DFT results

formula & space group & theory & remark & result \\
\hline
cubic ordered Ba$_{0.5}$Sr$_{0.5}$TiO$_{3}$ & Fm$\bar{3}$m & MACE-MPA-0+D3(BJ) (machine-learned potential) & - & unit cell volume (40 atoms) 498.4 Å³; volume per atom 12.46 Å³ \\
trigonal LiThBiTe & P$\bar{3}$m1 & r²SCAN+D4 & - & unit cell volume (8 atoms) 264.2 Å³ \\
tetragonal Ti$_{4}$MnPd$_{3}$ & P4/mmm & HISS & - & unit cell volume (8 atoms) 119.0 Å³; volume per atom 14.88 Å³ \\
CaHfNb2B8 & Immm & r2SCAN & - & unit cell volume (Z = 2) 237.3 Å³; volume per atom 9.888 Å³ \\
AlTiO₃ & R3c & LDA & - & unit cell volume (hexagonal axes) 277.4 Å³; number of formula units Z 6 \\
orthorhombic Rb$_{2}$CuTaS$_{4}$ & Fddd & HSE06 & - & unit cell volume (Z = 8) 1870 Å³ \\
triclinic AuSBr & P$\bar{1}$ & LDA & doubtful: it relaxed to a cell whose proportions differ from the given one's by over 8% & unit cell volume (6 atoms) 133.9 Å³ \\
tetragonal B$_{7}$N$_{2}$P$_{5}$ & I$\bar{4}$m2 & r2SCAN & - & unit cell volume 278.7 Å³; number of formula units Z 2 \\